Computed values

orthorhombic BaAgScS3 [Pnma, No. 62], Ba on the Ag site (BaAg), in the growth that favours it most | r2SCAN with HSE06 band edges | formation energy ΔE_f with the Fermi level at the center of the bandgap 3.72 eV
rhombohedral BiAlO3, Al vacancy (VAl), in the growth that favours it most | r2SCAN with HSE06 band edges (remark: further charges may be stable) | formation energy ΔE_f with the Fermi level at the center of the bandgap 1.16 eV
alpha-mercury sulfide, substitutional Li impurity at the Hg site (LiHg), in the growth that favours it most | r2SCAN+rVV10 with HSE06 band edges (remark: further charges may be stable) | formation energy ΔE_f with the Fermi level at the center of the bandgap 0.46 eV
rhombohedral ZnAlSbTe [R3m, No. 160], Sb vacancy (VSb), in the growth that favours it most | r2SCAN+rVV10 with HSE06 band edges (remark: further charges may be stable) | formation energy ΔE_f with the Fermi level at the center of the bandgap 2.91 eV
Zn2SeS [P-4m2], V on Zn's site, in the growth that favours it most | r2SCAN with HSE06 band edges | formation energy ΔE_f with the Fermi level at the center of the bandgap 1.10 eV
tetragonal Ag2InAlTe4 [I-4, No. 82], Al on the In site (AlIn), in the growth that favours it most | r2SCAN+rVV10 with HSE06 band edges | formation energy ΔE_f with the Fermi level at the center of the bandgap 0.05 eV
cubic Zn4P6ON12 [I-43m, No. 217], O vacancy (VO), in equilibrium with the phases into which the crystal would decompose | r2SCAN with HSE06 band edges (remark: further charges may be stable) | formation energy ΔE_f with the Fermi level at the center of the bandgap 1.67 eV
double perovskite strontium yttrium tantalate, substitutional Ni impurity at the Ta site (NiTa), in the growth that favours it most | r2SCAN with HSE06 band edges (remark: further charges may be stable) | formation energy ΔE_f with the Fermi level at the center of the bandgap 0.44 eV
orthorhombic RbNa2BO3 [Pmmn, No. 59], substitutional Mg impurity at the Na site (MgNa), in the growth that favours it most | r2SCAN with HSE06 band edges (remark: further charges may be stable) | formation energy ΔE_f with the Fermi level at the center of the bandgap 0.00 eV
luzonite Ga3AlAs4 [P-43m], As on Al's site, in the growth that favours it most | r2SCAN with HSE06 band edges | formation energy ΔE_f with the Fermi level at the center of the bandgap 1.56 eV
RbHSO4 [Pc], Sr on Rb's site, site 2a at 0.25 0.42 0.33, in the growth that favours it most | r2SCAN with HSE06 band edges (remark: further charges may be stable) | formation energy ΔE_f with the Fermi level at the center of the bandgap 1.52 eV
tetragonal GeSiS4 [I-4, No. 82], S on the Ge site (SGe), in the growth that favours it most | r2SCAN with HSE06 band edges | formation energy ΔE_f with the Fermi level at the center of the bandgap 2.46 eV
rhombohedral Al6C3N2 [R-3m, No. 166], substitutional P impurity at the C site (PC), site 6c at 0 0 0.13, in the growth that favours it most | r2SCAN with HSE06 band edges (remark: further charges may be stable) | formation energy ΔE_f with the Fermi level at the center of the bandgap 1.70 eV
ZnTi(BO3)2 [P21/c], Be on B's site, in the growth that favours it most | r2SCAN with HSE06 band edges | formation energy ΔE_f with the Fermi level at the center of the bandgap 1.20 eV
β-Ga2Se3 [Cc], Fe on Ga's site, site 4a at 0.03 0.25 0.5, in the growth that favours it most | r2SCAN with HSE06 band edges | formation energy ΔE_f with the Fermi level at the center of the bandgap 0.39 eV
monoclinic AlTaO4 (aluminum tantalate) [C2/m, No. 12], O self-interstitial (O_i), in the growth that favours it most | r2SCAN with HSE06 band edges (remark: further charges may be stable) | formation energy ΔE_f with the Fermi level at the center of the bandgap 2.78 eV